DFT results

rigid-ion Morse (force field) run on anatase-type tin dioxide finished: unit cell volume (Z = 4) = 158.7 Å³
PBE run on Ru3Ni3P4 in Pmm2 finished: conventional cell volume = 130.5 Å³, number of atoms in the cell = 10
r²SCAN+rVV10 run on ZnAl2Se2S2 in No. 115 finished: unit cell volume (Z = 1) = 160.2 Å³
LDA run on SrZrO3 (strontium zirconate) in No. 62 finished: volume of the conventional unit cell (20 atoms) = 267.3 Å³
r2SCAN run on Cs3PS3 in No. 160 finished: conventional cell volume (hexagonal axes) = 723.1 Å³, number of atoms in the cell = 21, volume per atom = 34.43 Å³
LDA run on SiGe in P3m1 finished: conventional cell volume = 164.8 Å³, number of formula units Z = 4
PBEsol run on Ag12NiIn3 in P4/mmm finished: unit-cell volume (Z = 1) = 272.8 Å³
r2SCAN run on Pd15Sn4Sb in No. 123 finished: unit cell volume (20 atoms) = 321.2 Å³, volume per atom = 16.06 Å³
r2SCAN run on CeZr3C2N2 in P21/m finished: volume of the conventional unit cell (Z = 2) = 216.0 Å³, volume per atom = 13.50 Å³
r²SCAN+rVV10 run on CsKMg2F6 in No. 225 finished: conventional cell volume = 541.2 Å³, number of formula units Z = 4, volume per atom = 13.53 Å³
HSE06 run on Ga3AlAsSb3 in No. 25 finished: volume of the unit cell = 219.2 Å³, number of atoms in the cell = 8
r²SCAN+rVV10 run on TiCo4Al3 in No. 139 finished: unit cell volume (16 atoms) = 186.6 Å³, volume per atom = 11.66 Å³
rVV10 run on Ge2TiF8 in No. 12 finished: volume of the conventional unit cell = 321.7 Å³, number of formula units Z = 2
r2SCAN run on Mg3Sb2 in P-3m1 finished: cell volume (5 atoms) = 130.9 Å³
SOGGA11 run on BeZn2SeTeS in No. 8 finished: unit cell volume (Z = 4) = 522.8 Å³, volume per atom = 21.78 Å³
PBEsol run on ZrVSi4 in No. 13 finished: unit cell volume (Z = 2) = 172.6 Å³
r2SCAN run on HfGaAl2 in Fmmm finished: unit cell volume (16 atoms) = 272.1 Å³
LDA run on Cs4Pb4BrCl11 in No. 6 finished: unit-cell volume (20 atoms) = 608.9 Å³, volume per atom = 30.44 Å³
LDA run on BiSbSe3 in Pmn21 finished: conventional cell volume = 534.4 Å³, number of atoms in the cell = 20
PET-OMAD-S (machine-learned potential) run on Ga5AlP3As3 in No. 156 finished: unit cell volume = 257.1 Å³, number of formula units Z = 1, volume per atom = 21.43 Å³
SCAN run on Au in Fm-3m finished: cell volume V (4 atoms) = 68.33 Å³
r²SCAN+D3(BJ)-ATM run on Sn2AgAu3In2Bi2 in P3m1 finished: unit-cell volume = 279.1 Å³, number of atoms in the cell = 10
AM05 run on Sc4SiGeTe2 in No. 10 finished: cell volume = 179.8 Å³, number of formula units Z = 1
PBEsol run on CdZnTeSe in No. 160 finished: cell volume V (hexagonal axes) = 337.0 Å³, number of formula units Z = 3, volume per atom = 28.08 Å³